Simulation summary

* Mg2RuGe [P63/mmc]: DFT (r2SCAN) ΔE_hull 46 meV atom⁻¹, cohesive energy of the solid 3.66 eV/atom, DOS at E_F 0.53 per eV per atom, γ_bare 5.00 mJ/(mol K²), density 5.29 g/cm^3
* Sc5TiIn6 [Immm]: DFT (r2SCAN) ΔE_hull 0.0 meV atom⁻¹, cohesive energy of the solid 3.78 eV/atom, DOS at E_F 0.48 per eV per atom, γ_bare 13.7 mJ/(mol K²), density 6.11 g/cm^3
* RbPtPb2 [Cmcm]: DFT (r2SCAN) ΔE_hull 0.0 meV atom⁻¹, cohesive energy of the solid 3.37 eV/atom, DOS at E_F 0.41 per eV per atom, γ_bare 3.84 mJ/(mol K²), density 9.47 g/cm^3, formation energy per atom including spin-orbit coupling -0.327 eV/atom
* Ca2CI [P2/m]: r2SCAN+rVV10 ΔE_hull 64 meV atom⁻¹, cohesive energy of the solid 4.15 eV/atom, DOS at E_F 0.47 per eV per atom, γ_bare 4.48 mJ/(mol K²), density 3.39 g/cm^3, formation energy per atom including spin-orbit coupling -0.745 eV/atom